Calculated properties

crystal; symmetry; functional; result
S1 Se6 Sn1 Zn6; R3m, No. 160; HISS; "conventional cell volume (hexagonal axes) 1128 Å³; number of atoms in the cell 42"
Ga5 Pt1 Sc3; P6̄2m, No. 189; MACE-MPA-0 (machine-learned potential); conventional cell volume (Z = 1) 160.8 Å³
Ni1 P1; Cmcm, No. 63; DFT-PBEsol; "conventional cell volume 96.92 Å³; number of formula units Z 4"
Mo1 Pd4 W1; P4/mmm, No. 123; DFT-r2SCAN; "conventional cell volume 90.29 Å³; number of formula units Z 1"
Al1 Ga1 In2 Se4; I4̄2m, No. 121; SCAN+rVV10; "conventional cell volume 404.9 Å³; number of formula units Z 2"
Cd2 Se4 Sn1; P4̄2m, No. 111; r2SCAN+rVV10; "conventional cell volume (7 atoms) 201.1 Å³; volume per atom 28.73 Å³"
Lu1 Pt2 Sc1; Fm3̄m, No. 225; DFT-r2SCAN; "conventional cell volume 300.0 Å³; number of formula units Z 4; volume per atom 18.75 Å³"
Br1 K1 O6 Pd1; P312, No. 149; r2SCAN+D3(BJ)-ATM; conventional cell volume (Z = 1) 128.9 Å³
Ga9 La11 Pd4; Cmmm, No. 65; DFT-r2SCAN; "conventional cell volume 1209 Å³; number of formula units Z 2"
As1 Ti1 Zr1; I4/mmm, No. 139; DFT-HSE06; "conventional cell volume (12 atoms) 209.7 Å³; volume per atom 17.48 Å³"
Co1 Fe1 Ni2; P4/mmm, No. 123; DFT (LDA); conventional cell volume (4 atoms) 40.77 Å³
Bi3 Ga4 In1 P2; R3m, No. 160; DFT-PBEsol; "conventional cell volume (hexagonal axes, 30 atoms) 836.4 Å³; volume per atom 27.88 Å³"